## Hf$_2$Co$_2$Al (#127)
r²SCAN results
net spin moment: 0.00 μ_B/atom

## CrAu5 (C2/m), -2% uniaxial strain along [001]
BEEF-vdW results
net spin moment: 0.00 μ_B/atom

## PaBO$_4$ (#141)
r²SCAN results
net spin moment: 0.00 μ_B/atom

## Sr$_3$CuO$_5$ (#10)
r2SCAN+U results
net spin moment: 0.00 μ_B/atom

## RbIn$_3$Ga$_2$O$_8$ (#166)
r²SCAN results
net spin moment: 0.00 μ_B/atom

## Ti$_6$Al$_2$N (#164)
r²SCAN results
net spin moment: 0.00 μ_B/atom

## NaSnN (R3m)
HSE06+D3 results
net spin moment: 0.00 μ_B/atom

## K$_3$Na$_2$Sr$_3$Nb$_4$Mo$_4$O$_{24}$ (#5)
r²SCAN results
remark: the magnetic order is undecided
net spin moment: 0.03 μ_B/atom

## SrRu$_2$O$_6$ (#162)
r²SCAN results
net spin moment: 0.00 μ_B/atom

## gadolinium pyrosilicate (Gd$_2$Si$_2$O$_7$) (#62)
r²SCAN results
net spin moment: 0.00 μ_B/atom

## PtAlSi (#216)
r²SCAN results
net spin moment: 0.00 μ_B/atom

## TiIrCoPt (F-43m)
GGA-PBEsol results
net spin moment: 0.35 μ_B/atom